First-principles data

1. BaSr7Ga4Nb4O24 (P-4, No. 81), (111) surface plane: r2SCAN surface energy 1.28 J m-2